Formula, Space group, Theory, Entropy of lattice vibrations at 50 K [J/(mol K)], Entropy of lattice vibrations at 100 K [J/(mol K)], Entropy of lattice vibrations at 200 K [J/(mol K)], Entropy of lattice vibrations at 298 K [J/(mol K)], Entropy of lattice vibrations at 600 K [J/(mol K)], Entropy of lattice vibrations at 1000 K [J/(mol K)]
BaRhIn₂, Cmcm, r2SCAN, 32.0, 80.8, 143.2, 182.0, 250.8, 301.6